| Crystal | Space group | Method | Remark | Result |
|---|---|---|---|---|
| Ga4MgLa | #191 | SCAN+rVV10 | - | volume of the conventional unit cell (6 atoms) 121.0 Å³; volume per atom 20.17 Å³ |
| palladium sulfite (PdSO3) | #12 | r2SCAN+rVV10 | - | volume of the conventional unit cell 281.6 Å³; number of formula units Z 4 |
| NiCoFe2 | #10 | r2SCAN | - | volume of the conventional unit cell (8 atoms) 91.52 Å³ |
| rock-salt VC | Fm-3m | PET-OMAD-S (machine-learned potential) | - | volume of the conventional unit cell 69.76 Å³; number of atoms in the cell 8 |
| Sr11CaV24O72 | Pm | r2SCAN | - | volume of the conventional unit cell (108 atoms) 1338 Å³ |
| CrOCl | Pmmn | revTPSS | it relaxed far from the starting structure | volume of the conventional unit cell (Z = 2) 116.4 Å³ |
| Al4NP3 | #156 | r2SCAN | - | volume of the conventional unit cell 142.5 Å³; number of formula units Z 1 |
| Cd2TeCl2 | #164 | LDA | - | volume of the conventional unit cell (Z = 1) 122.2 Å³; volume per atom 24.44 Å³ |